DFT results

AuPt$_{4}$La$_{2}$Si$_{3}$ (P$\bar{4}$m2, no. 115) / r2SCAN meta-GGA / volume 19.1 Å³ per atom